With an optimally tuned hybrid (PBE-based), we obtain for β-potassium borohydride a calculated excess of the least direct gap over the band gap, by the optimally tuned hybrid of 0.01 eV, a tuned share of exact exchange at short range of 52.6 % and a spread of the Wannier function that it's tuned on of 1.89 Å².
Calculations on demicheleite-(Cl) (bismuth sulfochloride) with an optimally tuned hybrid (PBE-based, with a spin-orbit correction) yield a calculated excess of the least direct gap over the band gap, by the optimally tuned hybrid of 0.09 eV.
Calculations on Rb2SiS3 (space group C2/m, monoclinic) with an optimally tuned hybrid (PBE-based, with a spin-orbit correction) yield a calculated excess of the least direct gap over the band gap, by the optimally tuned hybrid of 0.09 eV.
With an optimally tuned hybrid (PBE-based), we obtain for B2O2NH (space group Cc, monoclinic) a calculated excess of the least direct gap over the band gap, by the optimally tuned hybrid of 0.00 eV, a tuned share of exact exchange at short range of 37.5 % and a spread of the Wannier function that it's tuned on of 1.18 Å².
Calculations on NaAgRe2O8 (space group I-4, tetragonal) with an optimally tuned hybrid (PBE-based, with a spin-orbit correction) yield a calculated excess of the least direct gap over the band gap, by the optimally tuned hybrid of 0.04 eV.
With an optimally tuned hybrid (PBE-based, with a spin-orbit correction), we obtain for Ca2Zr3O8 (space group Pm, monoclinic) a calculated excess of the least direct gap over the band gap, by the optimally tuned hybrid of 0.20 eV.
Calculations on lithium iodate (space group P63, hexagonal) with an optimally tuned hybrid (PBE-based, with a spin-orbit correction) yield a calculated excess of the least direct gap over the band gap, by the optimally tuned hybrid of 0.01 eV.
With an optimally tuned hybrid (PBE-based, with a spin-orbit correction), we obtain for layered trirutile LiNbMoO6 a calculated excess of the least direct gap over the band gap, by the optimally tuned hybrid of 0.09 eV.
Calculations on zinc-blende lithium bromide with an optimally tuned hybrid (PBE-based, with a spin-orbit correction) yield a calculated excess of the least direct gap over the band gap, by the optimally tuned hybrid of 0.00 eV.
Calculations on In2Ga4O9 (space group C2/m) with an optimally tuned hybrid (PBE-based, with a spin-orbit correction) yield a calculated excess of the least direct gap over the band gap, by the optimally tuned hybrid of 0.01 eV.
With an optimally tuned hybrid (PBE-based, with a spin-orbit correction), we obtain for NaTaO3 (space group R-3) a calculated excess of the least direct gap over the band gap, by the optimally tuned hybrid of 0.05 eV.
Calculations on LaScSe3 (space group Pnma, orthorhombic) with an optimally tuned hybrid (PBE-based, with a spin-orbit correction) yield a calculated excess of the least direct gap over the band gap, by the optimally tuned hybrid of 0.00 eV.